Calculated properties

Formula & Space group & Theory & Unit cell volume [Å³] & Number of formula units Z \\
\hline
BaZn$_4$O$_5$ & Cmmm & r2SCAN meta-GGA & 249.2 & 2 \\